We ran DFT (r2SCAN) on CdBeSi2As4 [I-4] and found that its me* (DOS) is 0.74 m₀, its effective conduction band density of states (300 K) is 1.6e+19 cm^-3, its energy offset of the second conduction band from the first is 0.12 eV, its hole effective mass mh* is 0.39 m₀, its density of states effective mass of holes is 0.97 m₀ and its NV (300 K) is 2.4e+19 cm^-3.